DFT results

Ho2Re2C3 (C2/m), gap: HSE06; Meep, on PBEsol; best focus (BF) difference between two pitches on the photomask 6.4 nm; contrast of the reticle's dense line/space pattern 95.2 %